formula	space group	system	method	remark	result	experiment
TlZn(SO4)Cl	P2_1/c, No. 14	-	r²SCAN shifted to the HSE06 gap	-	refractive index along the b axis at 589 nm 1.77; refractive index at 589 nm nearly normal to the ab plane 1.78; real part of the refractive index at 589 nm with the electric field 9° off the a axis 1.81	-
V2GaC	R3m, No. 160	keeping the Ta2GaC lattice	DFT (PBEsol)	-	phonon-limited basal-plane resistivity at 300 K 30.90 μΩ-cm; phonon-limited electrical resistivity ρc at 300 K 86.42 μΩ-cm; electron-phonon coupling strength λ 0.356; 300 K electron mean free path 3.920 nm	-
CsLiSO3·2H2O	Cm, No. 8	-	r2SCAN meta-GGA	-	ε_inf 2.39; phonon contribution to the static permittivity 3.26; optical index n 1.55; Δn 0.020; R (below Eg) 0.046; electronic polarizability 11.5 Å³ per formula unit	-
CaC2	I4/mmm	-	r²SCAN+rVV10	-	crystallographic density Dx 2.26 g/cc; ΔE vs. competing phases 106 meV atom⁻¹; E_coh 6.02 eV/atom	density = 2.22 g/cm³ (C11 tetragonal)
Ni2In3/InP(110) Schottky contact	-	-	r2SCAN meta-GGA	-	interface energy 0.83 J/m²	-
SrSnSe2	P2_1/c, No. 14	-	r²SCAN+rVV10	-	calculated direct band gap with SOC 1.27 eV	-
AgMg3(CO3)4	C2, No. 5	300 K	r2SCAN meta-GGA	-	wavenumber below which modes carry 50% of the heat in a polycrystal with 100 nm grains 99 cm^-1; wavenumber below which modes carry 90% of the heat in a polycrystal with 100 nm grains 250 cm^-1	-
Ba2RhSn	R3m	119Sn Mössbauer spectrum	r²SCAN+rVV10	-	isomeric shift of Sn referred to CaSnO3 or SnO2 1.92 mm/s	-
Zn2BPN4	I-4, No. 82	-	r2SCAN meta-GGA	-	B0 247 GPa	-
Tl2TiW3O12	R-3m, No. 166	-	r2SCAN meta-GGA	-	occupation n_5d per W atom 3.0; mean energy of the filled tungsten 5d states measured from the valence band edge -4.17 eV; occupation n_2p per O atom 4.8; mean energy of the filled oxygen 2p states measured from the valence band edge -2.29 eV	-
MgZn2S3	Cmc2_1, No. 36	-	B3LYP	-	static relative permittivity 8.0	-
CaV2O(PO4)2	Pnma, No. 62	-	r²SCAN+U	-	rms atomic displacement of calcium per Cartesian direction at 0 K 0.052 angstrom; rms atomic displacement of vanadium per Cartesian direction at 0 K 0.038 angstrom; rms atomic displacement of phosphorus per Cartesian direction at 0 K 0.040 angstrom; rms atomic displacement of oxygen per Cartesian direction at 0 K 0.059 angstrom	-
Ti2Ta3W	P-1, No. 2	-	r2SCAN meta-GGA	-	B0 182 GPa	-
CsPb2F7	Cmmm	-	r2SCAN meta-GGA	-	wavelength at the reflectance minimum 530 nm; reflectance at the dip 2 %	-
GeF2	P2_12_12_1, No. 19	-	r²SCAN+rVV10 and r²SCAN	-	square of the largest thickness-shear coupling factor k 7.3 %; maximum effective transverse piezoelectric coefficient e31,f 0.56 C m⁻²; max. energy harvesting FoM 1.6 GPa	-
amorphous IZO (In:Zn = 77:23)	-	-	r²SCAN with HSE06's shift	a learned potential made the glass	n at 633 nm 2.155	-
O	P4_2/mnm, No. 136	-	r²SCAN+rVV10	-	conduction-band density-of-states effective mass 5.3 m₀; CB effective density of states at 300 K 3e+20 per cm³; energy separation to the next conduction band of the same spin 0.39 eV; valence-band hole effective mass 21 m₀; mdh* 43 m₀; effective density of states in the valence band at 300 K 7.1e+21 per cm³	-
ordered Ba0.5Ca0.5AgTeF	P4mm, No. 99	-	r2SCAN meta-GGA	-	lattice constant a 4.338 angstrom; c-axis lattice parameter 9.790 angstrom; crystallographic density Dx 6.187 g/cc; average distance from each atom to its closest neighbor 2.692 angstrom; shortest F–neighbor distance in the first coordination shell 2.436 angstrom; longest F–X distance (X = first-shell neighbor) 2.665 angstrom	-
Sr4NiRuO8	Cmmm, No. 65	-	r²SCAN+U	-	magnitude of the Ru quadrupole coupling constant 4.23 MHz; max. NQR freq. (Ru) 1.24 MHz	-
Ga4Al2P4S3	Cmc2_1, No. 36	(110)-oriented surface	r2SCAN meta-GGA	-	surface formation energy 0.62 J/m²	-
ordered Nb2Ga0.5Al0.5	P4/mcc, No. 124	-	r2SCAN meta-GGA	-	ρλ product along the least favorable axis 17.8 ×10⁻¹⁶ Ω m²	-
Ba3GeI2	Fddd, No. 70	-	r²SCAN+rVV10	-	calculated smallest direct gap 0.29 eV; calculated E_gap with SO coupling 0.29 eV	-
V2TiS5Te	P3m1, No. 156	-	r²SCAN+rVV10	-	calculated electronic band gap 0.00 eV	-
La2MgZn4In3	P-4m2, No. 115	-	r2SCAN meta-GGA	-	Bader volume averaged over La sites 25.2 Å3; Bader volume averaged over Mg sites 8.1 Å3; Bader volume averaged over Zn sites 22.3 Å3; Bader volume averaged over In sites 26.8 Å3	-